| crystal | space group | system | functional | remark | result |
|---|---|---|---|---|---|
| AgBSe2 | - | neutral Ag-on-Se antisite (3-fold site) in a sheet, 32-atom cell | HSE12 | - | calculated widest gap in the density of states around EF 1.161 eV; net μ_spin per cell 1 Bohr magnetons; max. atomic spin moment ms 0.181 Bohr magnetons |
| SrCu₂GaSn | Imm2 | - | PBEsol | - | incompressibility 70 GPa |
| C₂₆H₁₂S₈ | P-1 | at 1 GPa | HSE06+D3(BJ) | doubtful | average electron effective mass 2.09 mₑ |
| In₄N₃As (11-20) | P3m1 | film thickness 7.3 Å | r2SCAN+D3(BJ)-ATM | doubtful: it includes the strain energy of another functional's geometry | surface energy per unit area 0.86 J/m2 |